Crystal	Space group	Theory	g(EF) [per eV per atom]
Ti4InBi	Cmmm	DFT (r2SCAN)	0.78
ScZr2TiN4	P2/m	DFT (r2SCAN)	0.35